First-principles data

| Formula | Symmetry | Method | Result |
|---|---|---|---|
| Y2Ir4GaSn3 | P-4m2 | DFT-r2SCAN | n(Y 4d) per atom summed over filled states 1.9; occupied Y 4d band centre relative to EF -2.56 eV; n(Ir 5d) per atom summed over filled states 8.2; occupied Ir 5d band centre relative to EF -2.66 eV; n(Ga 4s) per atom summed over filled states 1.2; occupied Ga 4s band centre relative to EF -6.89 eV |
| ordered Hf0.5Zr0.5IrSb | Pm | DFT-r2SCAN | n(Hf 5d) per atom summed over filled states 3.0; occupied Hf 5d band centre relative to the VBM -2.41 eV; n(Zr 4d) per atom summed over filled states 3.0; occupied Zr 4d band centre relative to the VBM -2.25 eV; n(Ir 5d) per atom summed over filled states 8.1; occupied Ir 5d band centre relative to the VBM -2.87 eV |
| La2PdCu3Al4 | P-4m2 | DFT-r2SCAN | n(La 5d) per atom summed over filled states 2.2; occupied La 5d band centre relative to EF -2.16 eV; n(La 4f) per atom summed over filled states 0.1; occupied La 4f band centre relative to EF -1.73 eV; n(Pd 4d) per atom summed over filled states 9.3; occupied Pd 4d band centre relative to EF -3.61 eV |
| YRu4Si2 | P42/mnm | DFT-r2SCAN | n(Y 4d) per atom summed over filled states 2.2; occupied Y 4d band centre relative to EF -2.59 eV; n(Ru 4d) per atom summed over filled states 7.3; occupied Ru 4d band centre relative to EF -2.91 eV; n(Si 3p) per atom summed over filled states 2.7; occupied Si 3p band centre relative to EF -3.85 eV |
| HfTiCu3 | P4/nmm | DFT-r2SCAN | n(Hf 5d) per atom summed over filled states 3.4; occupied Hf 5d band centre relative to EF -2.70 eV; n(Ti 3d) per atom summed over filled states 2.9; occupied Ti 3d band centre relative to EF -1.43 eV; n(Cu 3d) per atom summed over filled states 9.7; occupied Cu 3d band centre relative to EF -3.63 eV |
| BaAg10In2 | Fmmm | DFT-r2SCAN | n(In 5p) per atom summed over filled states 2.7; occupied In 5p band centre relative to EF -3.29 eV |
| Mo2Mn21C6 | Fm-3m | DFT-r2SCAN | n(Mo 4d) per atom summed over filled states 5.4; occupied Mo 4d band centre relative to EF -2.76 eV; n(Mn 3d) per atom summed over filled states 5.7; occupied Mn 3d band centre relative to EF -2.70 eV; n(C 2p) per atom summed over filled states 3.5; occupied C 2p band centre relative to EF -5.28 eV |
| Sr2Al2Br | R-3m | r2SCAN+rVV10 | n(Al 3p) per atom summed over filled states 2.9; occupied Al 3p band centre relative to EF -2.02 eV; n(Br 4p) per atom summed over filled states 5.7; occupied Br 4p band centre relative to EF -6.01 eV |
| MgNiRhSn | F-43m | DFT-r2SCAN | n(Ni 3d) per atom summed over filled states 9.1; occupied Ni 3d band centre relative to EF -1.84 eV; n(Rh 4d) per atom summed over filled states 8.7; occupied Rh 4d band centre relative to EF -2.70 eV; n(Sn 5s) per atom summed over filled states 1.4; occupied Sn 5s band centre relative to EF -8.73 eV |
| Sc6Ir5In | Immm | DFT-r2SCAN | n(In 5p) per atom summed over filled states 2.6; occupied In 5p band centre relative to EF -2.96 eV |
| LaRuSn3 | Pm-3n | DFT-r2SCAN | n(La 5d) per atom summed over filled states 2.2; occupied La 5d band centre relative to EF -2.87 eV; n(La 4f) per atom summed over filled states 0.2; occupied La 4f band centre relative to EF -1.49 eV; n(Ru 4d) per atom summed over filled states 7.6; occupied Ru 4d band centre relative to EF -2.12 eV |
| Ba3Rh3In2 | Pnma | DFT-r2SCAN | n(Ba 5p) per atom summed over filled states 5.9; occupied Ba 5p band centre relative to EF -13.73 eV; n(Rh 4d) per atom summed over filled states 8.8; occupied Rh 4d band centre relative to EF -1.67 eV; n(In 5s) per atom summed over filled states 1.4; occupied In 5s band centre relative to EF -5.65 eV |
| NaLi3NiTeO6 | C2 | r2SCAN+U | n(O 2p) per atom summed over filled states 5.2; occupied O 2p band centre relative to the VBM -2.55 eV |
| MgFeV(P2O7)2 | P1 | r2SCAN+U | n(O 2p) per atom summed over filled states 5.1; occupied O 2p band centre relative to the VBM -4.37 eV |
| C10H16ClCuN4S2 | C2/c | r2SCAN+rVV10 | n(C 2p) per atom summed over filled states 2.8; occupied C 2p band centre relative to the VBM -6.42 eV; n(S 3p) per atom summed over filled states 4.5; occupied S 3p band centre relative to the VBM -2.87 eV; n(Cl 3p) per atom summed over filled states 5.7; occupied Cl 3p band centre relative to the VBM -2.64 eV |
| KGeF3 | P21/m | r2SCAN+rVV10 | n(K 3p) per atom summed over filled states 6.0; occupied K 3p band centre relative to the VBM -11.62 eV; n(Ge 4s) per atom summed over filled states 1.5; occupied Ge 4s band centre relative to the VBM -4.23 eV; n(Ge 4p) per atom summed over filled states 1.1; occupied Ge 4p band centre relative to the VBM -3.33 eV |
| Ag5GaAl2 | Immm | DFT-r2SCAN | n(Ag 4d) per atom summed over filled states 9.8; occupied Ag 4d band centre relative to EF -5.28 eV; n(Ga 4s) per atom summed over filled states 1.3; occupied Ga 4s band centre relative to EF -5.62 eV; n(Ga 4p) per atom summed over filled states 2.2; occupied Ga 4p band centre relative to EF -3.72 eV |
| Hf7Ni3 | P63mc | DFT-r2SCAN | n(Hf 5d) per atom summed over filled states 3.1; occupied Hf 5d band centre relative to EF -1.93 eV; n(Ni 3d) per atom summed over filled states 8.7; occupied Ni 3d band centre relative to EF -2.74 eV |
| RuIrO4 | Cmmm | DFT-r2SCAN | n(Ru 4d) per atom summed over filled states 6.0; occupied Ru 4d band centre relative to EF -3.20 eV; n(Ir 5d) per atom summed over filled states 6.7; occupied Ir 5d band centre relative to EF -3.71 eV; n(O 2p) per atom summed over filled states 4.8; occupied O 2p band centre relative to EF -5.31 eV |
| BaCu(CO3)2 | P-1 | r2SCAN+U | n(Ba 5p) per atom summed over filled states 6.0; occupied Ba 5p band centre relative to the VBM -10.59 eV; n(Cu 3d) per atom summed over filled states 9.2; occupied Cu 3d band centre relative to the VBM -3.36 eV; n(C 2p) per atom summed over filled states 1.4; occupied C 2p band centre relative to the VBM -6.08 eV |
| PtAuZn | Amm2 | DFT-r2SCAN | n(Pt 5d) per atom summed over filled states 9.3; occupied Pt 5d band centre relative to EF -3.09 eV; n(Au 5d) per atom summed over filled states 9.7; occupied Au 5d band centre relative to EF -4.86 eV; n(Zn 3d) per atom summed over filled states 10; occupied Zn 3d band centre relative to EF -7.52 eV |
| C10H10N2O4 | P-1 | r2SCAN+rVV10 | n(N 2p) per atom summed over filled states 3.7; occupied N 2p band centre relative to the VBM -2.74 eV |
| Co2FeAl | P4/mmm | DFT-r2SCAN | n(Co 3d) per atom summed over filled states 7.9; occupied Co 3d band centre relative to EF -2.10 eV; n(Fe 3d) per atom summed over filled states 6.6; occupied Fe 3d band centre relative to EF -3.21 eV; n(Al 3p) per atom summed over filled states 2.5; occupied Al 3p band centre relative to EF -4.08 eV |
| La8AgIn2 | Immm | DFT-r2SCAN | n(La 5d) per atom summed over filled states 2.3; occupied La 5d band centre relative to EF -1.14 eV; n(La 4f) per atom summed over filled states 0.1; occupied La 4f band centre relative to EF -0.79 eV; n(Ag 4d) per atom summed over filled states 9.7; occupied Ag 4d band centre relative to EF -5.16 eV |
| FeAgSn4 | I4/mcm | DFT-r2SCAN | n(Sn 5p) per atom summed over filled states 2.6; occupied Sn 5p band centre relative to EF -3.47 eV |
| Ca3Rh4Ge4 | Immm | DFT-r2SCAN | n(Rh 4d) per atom summed over filled states 8.5; occupied Rh 4d band centre relative to EF -2.49 eV; n(Ge 4s) per atom summed over filled states 1.5; occupied Ge 4s band centre relative to EF -9.01 eV; n(Ge 4p) per atom summed over filled states 3.1; occupied Ge 4p band centre relative to EF -3.14 eV |
| C30H24MnN4O8 | P-1 | r2SCAN+rVV10 | n(C 2p) per atom summed over filled states 2.4; occupied C 2p band centre relative to the VBM -6.20 eV; n(O 2p) per atom summed over filled states 4.8; occupied O 2p band centre relative to the VBM -5.06 eV |
| TlBBr3 | P21/c | r2SCAN+rVV10 | n(Tl 6s) per atom summed over filled states 2.0; occupied Tl 6s band centre relative to the VBM -3.51 eV; n(Tl 6p) per atom summed over filled states 0.8; n(B 2p) per atom summed over filled states 2.2; n(Br 4p) per atom summed over filled states 5.2; occupied Br 4p band centre relative to the VBM -2.09 eV |
| SrRhPdSb2 | P4/nmm | DFT-r2SCAN | n(Sb 5p) per atom summed over filled states 3.6; occupied Sb 5p band centre relative to EF -3.63 eV |
| Ce2WN4 | I4/mmm | DFT-r2SCAN | n(N 2p) per atom summed over filled states 4.0; occupied N 2p band centre relative to EF -3.52 eV |
| YNiIn4 | Cmcm | DFT-r2SCAN | n(Y 4d) per atom summed over filled states 2.1; occupied Y 4d band centre relative to EF -2.36 eV; n(Ni 3d) per atom summed over filled states 8.9; occupied Ni 3d band centre relative to EF -1.96 eV; n(In 5s) per atom summed over filled states 1.1; occupied In 5s band centre relative to EF -5.94 eV |
| PdTi4S8 | F-43m | DFT-r2SCAN | n(Pd 4d) per atom summed over filled states 9.0; occupied Pd 4d band centre relative to EF -2.53 eV; n(Ti 3d) per atom summed over filled states 2.6; occupied Ti 3d band centre relative to EF -3.35 eV; n(S 3p) per atom summed over filled states 4.6; occupied S 3p band centre relative to EF -3.57 eV |